According to PET-OMat-S (machine-learned potential), Ta2Co in I4/mcm has a conventional cell volume of 186.5 Å³ and a number of atoms in the cell of 12.